At the r²SCAN level, monoclinic Ti2Mo6Al (C2/m) shows an energy above the hull (EAH) of 85 meV per atom, a cohesive energy of 5.32 eV atom⁻¹, a density of states at the Fermi energy of 0.68 per eV per atom, a bare electronic specific heat coefficient γ of 14.31 mJ/(mol K²) and a density of 8.25 g/cm³.
According to PBEsol+DMFT, Sr2CuO3 (Immm) has a γ of 2.736 mJ/(mol K²).
At the r²SCAN level, monoclinic Zr2Cr4Ni3C3 (C2/c) shows an energy above the hull (EAH) of 65 meV per atom, a cohesive energy of 5.45 eV atom⁻¹, a density of states at the Fermi energy of 0.59 per eV per atom, a bare electronic specific heat coefficient γ of 16.6 mJ/(mol K²) and a density of 7.14 g/cm³.
At the r²SCAN level, monoclinic TiVMn2As4 (P2/m) shows an energy above the hull (EAH) of 25 meV per atom, a cohesive energy of 4.05 eV atom⁻¹, a density of states at the Fermi energy of 0.47 per eV per atom, a bare electronic specific heat coefficient γ of 8.88 mJ/(mol K²) and a density of 6.09 g/cm³.
At the r²SCAN level, orthorhombic Pt6Cu5Si (Immm) shows an energy above the hull (EAH) of 0.0 meV per atom, a cohesive energy of 5.18 eV atom⁻¹, a density of states at the Fermi energy of 0.35 per eV per atom, a bare electronic specific heat coefficient γ of 10.0 mJ/(mol K²), a density of 15.61 g/cm³ and an E_form (SOC) of -0.307 eV atom⁻¹.
According to r²SCAN, triclinic CuCd2(PO4)2 (P-1) has a Cv (T = 50 K) of 47 J/(mol K), a Cv (T = 100 K) of 105 J/(mol K), a Cv (T = 200 K) of 178 J/(mol K), a Cv (T = 298 K) of 222 J/(mol K), a Cv (T = 600 K) of 285 J/(mol K) and a Cv (T = 1000 K) of 308 J/(mol K).
At the r²SCAN+rVV10 level, amorphous Hf49La21Zr17Al13 oxynitride with 6% N (remark: a learned potential made the glass) shows a vibrational entropy at 300 K of 2.48 k_B per atom and a vibrational zero-point energy of 66.7 meV per atom.
According to GGA-PBEsol, orthorhombic Mo2RhCu (Pmmm) has a lowest zone-center optical phonon frequency (negative if imaginary) of 117.7 cm⁻¹, a directionally averaged linear coefficient of thermal expansion (CTE) at 300 K of 7.804 10⁻⁶/K, a mean Gruneisen parameter ⟨γ⟩ (300 K) of 2.125, a molar heat capacity at constant pressure and 300 K of 97.04 J/(mol K) and an entropy at 298.15 K of 125.48 J/(mol K).
According to PBEsol+DMFT, L12 TaRh3 (uniaxially strained by -2.4% along [110]) has a γ of 5.208 mJ/(mol K²).
According to r²SCAN+rVV10, orthorhombic CsSm2Ag3Te5 (Cmcm) has an entropy of lattice vibrations at 50 K of 113 J/(mol K), an entropy of lattice vibrations at 100 K of 255 J/(mol K), an entropy of lattice vibrations at 200 K of 430 J/(mol K), an entropy of lattice vibrations at 298 K of 537 J/(mol K), an entropy of lattice vibrations at 600 K of 727 J/(mol K) and an entropy of lattice vibrations at 1000 K of 867 J/(mol K).
At the r²SCAN level, Sc2MgZr3 (Cmcm) shows an energy above the hull (EAH) of 68 meV per atom, a cohesive energy of 4.43 eV atom⁻¹, a density of states at the Fermi energy of 0.95 per eV per atom, a bare electronic specific heat coefficient γ of 13.44 mJ/(mol K²) and a density of 4.54 g/cm³.
At the r²SCAN level, orthorhombic Ni5GaB2 (Immm) shows an energy above the hull (EAH) of 57 meV per atom, a cohesive energy of 5.08 eV atom⁻¹, a density of states at the Fermi energy of 0.41 per eV per atom, a bare electronic specific heat coefficient γ of 7.84 mJ/(mol K²) and a density of 7.99 g/cm³.